Simulation summary

Crystal, Space group, Functional, Degree of flatness of the equilibrium particle shape
ordered Ge0.75Si0.25Te, Pmn2_1, r2SCAN+rVV10, 1.03